Ca1 O6 Sr1 Ti2 (P4/mmm, tetragonal), m/n superlattice, m = 1, n = 1 by r2SCAN -> atomic volume 11.7 Å^3/atom